Computed values

Within DFT-r2SCAN, lithium scandate (I4_1/amd) is found to have an average volume per atom of 10.1 Å³ per atom.

Within DFT (LDA), ZrVC2 (P4/mmm) is found to have an average volume per atom of 10.7 Å³ per atom.